DFT results

With HSE, we obtain for a configurationally random alloy of CaAl3.6Ga0.4O7 (C2/c, #15) a calculated E_g^SOC of 5.65 eV and a calculated band gap bowing parameter of 0.41 eV.

Calculations on Na2CuAl2 (R-3m, #166) with r²SCAN yield a mass per unit volume of 2.13 g/cm^3, an energy above the lowest-energy combination of other phases of 122 meV/atom, a cohesion energy of 2.65 eV per atom and a D(E_F) of 0.39 per eV per atom.